Simulation summary

MnCaCs2Cl6 (No. 225) was studied in r²SCAN+U+rVV10, where its magnetic moment equals 0.00 μB/formula unit.
Within r²SCAN+rVV10, AlScTlF7 (No. 4) is found to have a magnetic moment of 0.00 μB/formula unit.
orthorhombic CaVO3 (Pnma) was studied in DFT-PBEsol (remark: the magnetic order is undecided), where its magnetic moment equals 0.07 μB/formula unit.
NbFePb2O6 (No. 123) was studied in DFT-PBEsol (remark: another spin order may be lower), where its magnetic moment equals 3.34 μB/formula unit.
Within DFT (LDA), PVSe4 (P-6m2) (remark: another spin order may be lower) is found to have a magnetic moment of 0.76 μB/formula unit.
Within DFT-r2SCAN, Pd5Ba2Ge4 (No. 64) is found to have a magnetic moment of 0.00 μB/formula unit.
Within DFT-HSE06, Pd8Cr (No. 139) (remark: not the ground state) is found to have a magnetic moment of 1.84 μB/formula unit.
Within PW91, V4GeS8 (No. 216) (remark: other calculations of this phase find no net moment) is found to have a magnetic moment of 4.01 μB/formula unit.
Within vdW-DF2, A15 IrTi3 (No. 223) is found to have a magnetic moment of 0.00 μB/formula unit.
Ni3Pd3Co (No. 160) was studied in DFT-PBEsol (remark: another spin order may be lower), where its magnetic moment equals 4.56 μB/formula unit.
L10 CoNi (P4/mmm) was studied in DFT-r2SCAN, where its magnetic moment equals 2.6 μB/formula unit.
ZnS (P42/mnm) was studied in DFT-r2SCAN, where its magnetic moment equals 0.00 μB/formula unit.
Li17Sr2 (R-3m) was studied in DFT-r2SCAN, where its magnetic moment equals 0.00 μB/formula unit.
Ge3Si (P-4m2) was studied in r²SCAN+rVV10, where its magnetic moment equals 0.00 μB/formula unit.
Within PBE+U, Co3FeP4O16 (No. 6) is found to have a magnetic moment of 1.01 μB/formula unit.
RuZrB (No. 51) was studied in DFT-r2SCAN, where its magnetic moment equals 0.00 μB/formula unit.
SnAl2In6ZnN10 (No. 1) was studied in DFT-r2SCAN, where its magnetic moment equals 0.00 μB/formula unit.
SnAuY (No. 186) was studied in r²SCAN+rVV10, where its magnetic moment equals 0.00 μB/formula unit.
GeSi11C12 (No. 6) was studied in DFT-r2SCAN, where its magnetic moment equals 0.00 μB/formula unit.
RuKF2Cl2 (No. 123) was studied in DFT-r2SCAN (remark: another spin order may be lower), where its magnetic moment equals 1.01 μB/formula unit.
NaPO3NH3 (P63) was studied in DFT-r2SCAN, where its magnetic moment equals 0.00 μB/formula unit.
Rb2AgMoI6 (Fm-3m) was studied in DFT-HSE06, where its magnetic moment equals 0.00 μB/formula unit.
GaOF (No. 62) was studied in DFT-HSE06, where its magnetic moment equals 0.00 μB/formula unit.
BiEuSe2F (No. 129) was studied in DFT-r2SCAN, where its magnetic moment equals 6.79 μB/formula unit.
Hg2MgCa6 (No. 140) was studied in DFT-r2SCAN, where its magnetic moment equals 0.00 μB/formula unit.
YNiTe4 (P4/nmm) was studied in r²SCAN+rVV10, where its magnetic moment equals 0.00 μB/formula unit.
Within r²SCAN+rVV10, In4AsP3 (Pmn21) is found to have a magnetic moment of 0.00 μB/formula unit.
Within r²SCAN+rVV10, BiKF6 (No. 132) is found to have a magnetic moment of 0.00 μB/formula unit.
Within r²SCAN+U, KNiAl2(PO4)3·2H2O (No. 15) (remark: the magnetic order is undecided) is found to have a magnetic moment of 2.0 μB/formula unit.
WCr3O8 (Cmmm) was studied in DFT-r2SCAN, where its magnetic moment equals 8.00 μB/formula unit.
half-Heusler NiErSb was studied in DFT-r2SCAN (remark: other calculations of this phase find no net moment), where its magnetic moment equals 2.99 μB/formula unit.
VNiCuO4 (No. 63) was studied in r²SCAN+U, where its magnetic moment equals 0.00 μB/formula unit.